- Ca$_3$RhGa$_3$ in C2/m, monoclinic: r²SCAN elastic constant (C46) -0.3 GPa
- DyPtP in P$\bar{6}$m2, hexagonal: r²SCAN elastic constant (C11) 252 GPa, elastic constant (C12) 162 GPa, elastic constant (C13) 84.7 GPa, elastic constant (C33) 163 GPa, elastic constant (C44) 56.7 GPa
- Sc$_6$Ir$_7$Ga$_{16}$ in Fm$\bar{3}$m, cubic: r²SCAN elastic constant (C11) 177 GPa, elastic constant (C12) 129 GPa, elastic constant (C44) 73.9 GPa
- La$_2$Ru$_2$Zn$_{15}$ in R$\bar{3}$m, rhombohedral: r²SCAN elastic constant (C11) 179 GPa, elastic constant (C12) 58.2 GPa, elastic constant (C13) 66.2 GPa, elastic constant (C33) 145 GPa, elastic constant (C44) 48.4 GPa, elastic constant (C14) -2.7 GPa
- Ca4Au5Si2 in P2/m: r²SCAN elastic constant (C44) 37.1 GPa, elastic constant (C55) 20.3 GPa, elastic constant (C66) 30.0 GPa, elastic constant (C15) 27.4 GPa, elastic constant (C25) -0.5 GPa, elastic constant (C35) 2.1 GPa
- double perovskite Ba$_2$YbRuO$_6$: r²SCAN elastic constant (C11) 298 GPa, elastic constant (C12) 78.0 GPa, elastic constant (C44) 75.5 GPa
- Ta$_2$Nb$_3$Fe in Cmmm, orthorhombic: r²SCAN elastic constant (C11) 244 GPa, elastic constant (C12) 152 GPa, elastic constant (C13) 130 GPa, elastic constant (C22) 272 GPa, elastic constant (C23) 132 GPa, elastic constant (C33) 243 GPa
- AgIn5S8 in P-42m: r2SCAN+rVV10 elastic constant (C11) 51.3 GPa, elastic constant (C12) 38.0 GPa, elastic constant (C13) 25.3 GPa, elastic constant (C33) 39.9 GPa, elastic constant (C44) 18.9 GPa, elastic constant (C66) 32.9 GPa
- La$_6$P$_2$Se$_3$S in C2/m, monoclinic: r2SCAN+rVV10 elastic constant (C11) 175 GPa, elastic constant (C12) 26.1 GPa, elastic constant (C13) 32.0 GPa, elastic constant (C22) 134 GPa, elastic constant (C23) 75.0 GPa, elastic constant (C33) 125 GPa
- Ca$_2$ZnN$_2$ in C2/m, monoclinic: r²SCAN elastic constant (C44) 22.1 GPa, elastic constant (C55) 22.9 GPa, elastic constant (C66) 39.5 GPa, elastic constant (C15) 9.0 GPa, elastic constant (C25) -5.4 GPa, elastic constant (C35) 17.3 GPa
- Tl$_2$Hg$_3$S$_4$ in C2/c, monoclinic: r2SCAN+rVV10 elastic constant (C44) 19.6 GPa, elastic constant (C55) 11.0 GPa, elastic constant (C66) 20.7 GPa, elastic constant (C15) 0.9 GPa, elastic constant (C25) -0.4 GPa, elastic constant (C35) -3.5 GPa
- Ti$_4$V(PO$_4$)$_6$ in R$\bar{3}$, rhombohedral: r2SCAN+U elastic constant (C15) -2.6 GPa
- Sb4O5Br2 in P21/c: r²SCAN elastic constant (C44) 19.6 GPa, elastic constant (C55) 19.0 GPa, elastic constant (C66) 20.5 GPa, elastic constant (C15) -2.6 GPa, elastic constant (C25) 5.2 GPa, elastic constant (C35) -22.2 GPa
- Y$_4$BTe$_3$ in Cmmm, orthorhombic: r2SCAN+rVV10 elastic constant (C11) 119 GPa, elastic constant (C12) 38.6 GPa, elastic constant (C13) 56.5 GPa, elastic constant (C22) 126 GPa, elastic constant (C23) 25.5 GPa, elastic constant (C33) 130 GPa
- ordered Ba$_{0.8125}$Sr$_{0.1875}$ in Amm2, orthorhombic: r²SCAN elastic constant (C11) 19.0 GPa, elastic constant (C12) 2.2 GPa, elastic constant (C13) 8.7 GPa, elastic constant (C22) 19.1 GPa, elastic constant (C23) 2.1 GPa, elastic constant (C33) 19.2 GPa
- BaNiS$_2$ in Cmcm, orthorhombic: r²SCAN elastic constant (C11) 91.6 GPa, elastic constant (C12) 31.9 GPa, elastic constant (C13) 26.4 GPa, elastic constant (C22) 96.5 GPa, elastic constant (C23) 30.8 GPa, elastic constant (C33) 77.9 GPa
- tetragonal bismuth(III) oxychloride: r2SCAN+rVV10 elastic constant (C11) 144 GPa, elastic constant (C12) 74.6 GPa, elastic constant (C13) 37.3 GPa, elastic constant (C33) 54.6 GPa, elastic constant (C44) 28.3 GPa, elastic constant (C66) 66.5 GPa
- Cu$_3$Ag in C2/m, monoclinic: r²SCAN elastic constant (C46) 2.2 GPa
- ScCoIn5 in P4/mmm: r²SCAN elastic constant (C11) 140 GPa, elastic constant (C12) 44.7 GPa, elastic constant (C13) 55.8 GPa, elastic constant (C33) 133 GPa, elastic constant (C44) 33.4 GPa, elastic constant (C66) 39.8 GPa
- La$_2$MgMoO$_6$ in P$\bar{1}$, triclinic: r2SCAN+U elastic constant (C11) 230 GPa, elastic constant (C12) 106 GPa, elastic constant (C13) 113 GPa, elastic constant (C22) 239 GPa, elastic constant (C23) 112 GPa, elastic constant (C33) 268 GPa
- MnB4 in Pnnm: r²SCAN elastic constant (C11) 555 GPa, elastic constant (C12) 82.6 GPa, elastic constant (C13) 107 GPa, elastic constant (C22) 937 GPa, elastic constant (C23) 86.0 GPa, elastic constant (C33) 538 GPa
- RbBSe$_3$ in P2$_1$/c, monoclinic: r2SCAN+rVV10 elastic constant (C11) 27.7 GPa, elastic constant (C12) 11.7 GPa, elastic constant (C13) 11.4 GPa, elastic constant (C22) 33.1 GPa, elastic constant (C23) 8.4 GPa, elastic constant (C33) 55.6 GPa
- AgSeF$_6$ in Fm$\bar{3}$m, cubic: r²SCAN elastic constant (C11) 105 GPa, elastic constant (C12) 21.7 GPa, elastic constant (C44) 4.0 GPa
- Fe5CoGa2 in Pbam: r²SCAN elastic constant (C11) 300 GPa, elastic constant (C12) 59.8 GPa, elastic constant (C13) 141 GPa, elastic constant (C22) 288 GPa, elastic constant (C23) 141 GPa, elastic constant (C33) 200 GPa
- Sc$_3$Ni$_2$In$_3$ in P$\bar{6}$2m, hexagonal: r²SCAN elastic constant (C11) 160 GPa, elastic constant (C12) 71.9 GPa, elastic constant (C13) 63.6 GPa, elastic constant (C33) 125 GPa, elastic constant (C44) 57.4 GPa
- C9H16N2O3 in P-1: r2SCAN+rVV10 elastic constant (C44) 9.4 GPa, elastic constant (C55) 9.7 GPa, elastic constant (C66) 9.5 GPa, elastic constant (C14) 0.4 GPa, elastic constant (C15) 1.2 GPa, elastic constant (C16) -0.3 GPa
- LaPt$_3$Sn in I4mm, tetragonal: r²SCAN elastic constant (C11) 173 GPa, elastic constant (C12) 101 GPa, elastic constant (C13) 109 GPa, elastic constant (C33) 196 GPa, elastic constant (C44) 45.6 GPa, elastic constant (C66) 48.0 GPa
- La$_2$YInO$_6$ in P2$_1$/c, monoclinic: r²SCAN elastic constant (C11) 243 GPa, elastic constant (C12) 123 GPa, elastic constant (C13) 107 GPa, elastic constant (C22) 252 GPa, elastic constant (C23) 109 GPa, elastic constant (C33) 202 GPa
- Rb$_2$Te$_5$ in C2/m, monoclinic: r2SCAN+rVV10 elastic constant (C11) 29.6 GPa, elastic constant (C12) 14.4 GPa, elastic constant (C13) 15.4 GPa, elastic constant (C22) 29.1 GPa, elastic constant (C23) 7.0 GPa, elastic constant (C33) 33.8 GPa
- Cu$_3$AuF$_8$ in P$\bar{1}$, triclinic: r²SCAN elastic constant (C44) 15.6 GPa, elastic constant (C55) 14.4 GPa, elastic constant (C66) 27.3 GPa, elastic constant (C14) 6.9 GPa, elastic constant (C15) -1.8 GPa, elastic constant (C16) -4.2 GPa
- Zr$_2$Pd$_2$Al in C2/c, monoclinic: r²SCAN elastic constant (C11) 229 GPa, elastic constant (C12) 116 GPa, elastic constant (C13) 99.9 GPa, elastic constant (C22) 168 GPa, elastic constant (C23) 131 GPa, elastic constant (C33) 201 GPa
- uranyl dichloride (UO$_2$Cl$_2$) in Pnma, orthorhombic: r²SCAN elastic constant (C11) 27.7 GPa, elastic constant (C12) 12.1 GPa, elastic constant (C13) 16.8 GPa, elastic constant (C22) 114 GPa, elastic constant (C23) 23.0 GPa, elastic constant (C33) 42.9 GPa